chalcopyrite magnesium germanium phosphide by PBEsol → lowest optical phonon at the zone centre (negative if imaginary) 99.19 cm⁻¹
amorphous Ti0.7Nb0.3O2.15 on GaAs by r²SCAN with hybrid band edges (remark: a learned potential made the glass; this method failed its lab check) → electron barrier 0.665 eV, hole barrier 3.15 eV